DFT results

## AuSbO (P1̄)
r²SCAN+rVV10 results
cell volume V (Z = 24): 1344 Å³

## ScHfRu₂ intermetallic (Fm3̄m)
r²SCAN results
unit-cell volume (Z = 4): 264.0 Å³
volume per atom: 16.50 Å³

## AlGaB₂N₄ (Amm2)
MACE-MPA-0+D3(BJ) (machine-learned potential) results
cell volume V: 130.5 Å³
number of formula units Z: 2

## palladium bismuth phosphide (Pd₈BiP₃) (Cm)
PET-MAD-S 1.6 (machine-learned potential) results
volume of the conventional unit cell (24 atoms): 385.9 Å³
volume per atom: 16.08 Å³

## indium gallium arsenide (InGaAs₂) (Cmmm)
HSE results
cell volume V: 1295 Å³
number of atoms in the cell: 48

## monoclinic WP₂
HSEsol results
unit-cell volume (Z = 4): 170.4 Å³

## MoSn₂La₁₂KO₂₄ (R3̄)
r²SCAN results
unit cell volume (hexagonal axes): 2057 Å³
number of atoms in the cell: 120

## ThZr(CN2)N2 (P3m1)
r²SCAN results
conventional cell volume: 102.1 Å³
number of formula units Z: 1

## potassium iron molybdenum oxide (KFeMo₂O₈) (P3̄m1)
PET-OMat-S (machine-learned potential) results
volume of the unit cell: 202.5 Å³
number of atoms in the cell: 12
volume per atom: 16.88 Å³

## NaLa5Si12O2N20 (P4)
HSE results
cell volume V (Z = 1): 496.8 Å³

## PbGeSSe (R3m)
PET-OMAD-S (machine-learned potential) results
cell volume V (hexagonal axes): 283.6 Å³
number of formula units Z: 3
volume per atom: 23.63 Å³

## Ta₂As₃P (P1)
HSE results
cell volume V: 103.4 Å³
number of formula units Z: 1

## tin hafnium oxide (SnHfO₃) (I4/m)
GGA-PBEsol results
volume of the conventional unit cell (Z = 8): 641.5 Å³
volume per atom: 16.04 Å³

## ZrPtP2Cl2 (P2/m)
GGA-PBE results
unit cell volume: 126.4 Å³
number of atoms in the cell: 6

## Hf2RuPdP2 (P-4m2)
LDA results
cell volume V: 101.8 Å³
number of atoms in the cell: 6

## bismuth magnesium scandium oxide (BiMg₂ScO₆) (R3)
HSE results
volume of the conventional unit cell (hexagonal axes): 346.5 Å³
number of formula units Z: 3
volume per atom: 11.55 Å³

## Ti2Rh2GaAl (P-6m2)
MACE-MPA-0 (machine-learned potential) results
cell volume: 89.43 Å³
number of atoms in the cell: 6
volume per atom: 14.91 Å³

## NiIr₂Sn₃ intermetallic (P6̄m2)
r²SCAN results
cell volume V (Z = 2): 213.5 Å³

## Na2ZnGe (F-43m)
BLYP results
cell volume: 333.5 Å³
number of formula units Z: 4

## aluminum tungsten oxide (Al₂WO₆) (Pbcn)
r²SCAN results
volume of the unit cell (Z = 4): 341.6 Å³

## WMoS4 (P-6m2)
vdW-DF results
cell volume: 118.6 Å³
number of atoms in the cell: 6

## tungsten sulfide (WS₂) (P6₃/mmc)
HSE06+D3 results
unit-cell volume: 100.5 Å³
number of formula units Z: 2

## W₂SSe₂Te (P3m1)
SevenNet-0+D3(BJ) (machine-learned potential) results
cell volume: 123.0 Å³
number of formula units Z: 1

## yttrium gallium nitride (YGa₃N₄) (Pmmm)
GGA-PBEsol results
cell volume: 86.50 Å³
number of formula units Z: 1
volume per atom: 10.81 Å³

## brookite (TiO₂)
PET-OMAD-S (machine-learned potential) results
unit-cell volume (Z = 8): 255.1 Å³
volume per atom: 10.63 Å³

## potassium tantalum bismuth oxide (K₂TaBiO₆) (P4/mmm)
GGA-PBE results
unit-cell volume: 142.2 Å³
number of formula units Z: 1

## rhodium telluride (RhTe₃) (Pnma)
r²SCAN+D4 results
unit cell volume (16 atoms): 447.0 Å³

## zinc niobium fluoride (ZnNbF₆) (P312)
LDA results
unit cell volume (Z = 1): 95.37 Å³

## copper chromium oxide (CuCrO₃) (P1̄)
r²SCAN+U results
volume of the conventional unit cell (Z = 2): 100.8 Å³

## K2CeBr6 (P-31m)
r²SCAN+rVV10 results
unit cell volume (9 atoms): 341.6 Å³

## MgCd3SeTe3 (R3m)
GGA-PBEsol results
conventional cell volume (hexagonal axes, 24 atoms): 772.3 Å³

## BiSb₃S₃Te₃ (R3m)
PBE+D3(BJ) results
cell volume V (hexagonal axes, Z = 3): 834.8 Å³